Computed values

When Pb5CdBr12 (space group No. 12) is calculated with r²SCAN+rVV10, the Vzz at the Cd nucleus is 1.22 ×10²¹ V/m² and the Cd-site field-gradient asymmetry parameter is 0.09.
When CaMgNiF6 (space group No. 163) is calculated with r²SCAN+U, the calculated minimum vertical gap between the valence and conduction bands is 5.55 eV.
We ran r2SCAN on Sc5Ru4Ge (space group No. 123) and found that its calculated band-gap energy is 0.00 eV.
We ran r²SCAN + spin-orbit coupling on holes in Cs3TiF7 (space group P4/mbm) and found that its Seebeck coefficient (1e+18 cm⁻³ doping, 300 K) is 801 μV K⁻¹, its Seebeck coefficient (1e+19 cm⁻³ doping, 300 K) is 603 μV K⁻¹, its Seebeck coefficient (1e+20 cm⁻³ doping, 300 K) is 404 μV K⁻¹ and its Seebeck coefficient (1e+21 cm⁻³ doping, 300 K) is 202 μV K⁻¹.
We ran SG4 on KAlSb (space group No. 12) (remark: doubtful: it includes the strain energy of another functional's geometry) and found that its ΔHf is -0.22 eV/atom.
When SrHfO3 (strontium hafnate) (space group No. 63) is calculated with HSE06, the lowest zone-center optical phonon frequency (negative if imaginary) is 59.64 cm-1.
When CdMg3STe3 (space group No. 160) is calculated with r²SCAN+rVV10, the calculated band-gap energy is 2.14 eV.
We ran r²SCAN+rVV10 on LaLuTe3 (space group No. 70) and found that its mean atomic volume is 36.0 Å3/atom.
When InGa2AsSb2 (space group No. 156) (biaxial ε∥ = -3.6%, (0001) plane) is calculated with PBEsol, the ρ0 × λ (∥ c) is 151.5 10⁻¹⁶ Ω m², the strain energy Es is 25.06 meV per atom and the average in-plane stress (σxx + σyy)/2 (tensile > 0) is -3.928 GPa.
We ran M11 on ordered In0.25Al0.75As (space group No. 38) and found that its calculated band-gap energy is 5.91 eV.
We ran r2SCAN on CaCu2Ga2 (space group No. 139) and found that its unscreened free-electron (Drude) plasma energy is 6.60 eV, its lowest principal unscreened plasma frequency is 6.46 eV, its lowest volume plasmon energy Ep is 13.42 eV, its plasmonic FOM (−Re ε/Im ε) at 633 nm is 0.81, its solar absorptance at zero transmittance is 28 % and its T_lum (film thickness 10 nm) is 35 %.
When Ba2MgGa2As4 (space group C2/m) (at 300 K) is calculated with r²SCAN+rVV10, the third-order anharmonic force in classically sampled thermal configurations as a percent of the harmonic force is 21, the percentage of the inverse lifetime of heat-carrying phonons due to four-phonon collisions is 23 and the percentage contribution of tunneling to thermal conductivity is 13.
When stannite Cu2HgGeS4 (space group No. 121) (biaxial ε∥ = -0.5%, (110) plane) is calculated with r2SCAN, the lowest zone-center optical phonon frequency (negative if imaginary) is 43.02 cm-1.
When Cu2GaAlSe4 (space group I-42m) is calculated with r2SCAN, the ΔHf is -0.65 eV/atom.
We ran r2SCAN on MoIr2Al (space group P4/mmm) and found that its elastic Debye temperature θD is 465.6 K.
When MnCoP4 (space group P2/m) (on the lattice of MnRuP4) is calculated with TM, the calculated band-gap energy is 0.00 eV.